Calculated properties

compound; symmetry; theory; result
TiSi (titanium monosilicide); #225; GGA-PBEsol; "volume of the conventional unit cell (8 atoms) 127.8 Å³; volume per atom 15.98 Å³"
Sb2Se3 (diantimony triselenide); #62; SevenNet-0+D3(BJ) (machine-learned potential); volume of the conventional unit cell (Z = 4) 521.3 Å³
CeTi4N6; #63; r²SCAN; "unit cell volume 467.3 Å³; number of atoms in the cell 44"
AgCuHgSiSe4; #82; BEEF-vdW; "cell volume V (16 atoms) 410.3 Å³; volume per atom 25.65 Å³"
cubic Laves phase PrNi2; -; r²SCAN; cell volume V (Z = 8) 389.0 Å³
indium monoantimonide-I; -; r²SCAN; "unit cell volume 281.9 Å³; number of atoms in the cell 8; volume per atom 35.23 Å³"
La8TiIr24Ga15; #35; r²SCAN; "unit cell volume 1699 Å³; number of formula units Z 2; volume per atom 17.70 Å³"
Eu5Au11In4; #79; GGA-PBE; "unit cell volume 930.4 Å³; number of formula units Z 2"
SrHfO3 (strontium hafnium oxide); #12; GGA-PBEsol; "unit cell volume 297.7 Å³; number of atoms in the cell 20"
Y4Al2N; #139; r2SCAN+rVV10; unit cell volume (Z = 2) 338.9 Å³
In2SeS; #160; PBE+D3(BJ); "volume of the unit cell (hexagonal axes, 24 atoms) 664.7 Å³; volume per atom 27.70 Å³"
InAlBAs3; #156; DFT-LDA; unit-cell volume (6 atoms) 125.4 Å³